First-principles data

- AgAsSe2 (P-1, #2): r²SCAN+rVV10 net magnetic moment 0.00 μB/formula unit
- P2SeS2 (C2, #5): r²SCAN+rVV10 net magnetic moment 0.00 μB per formula unit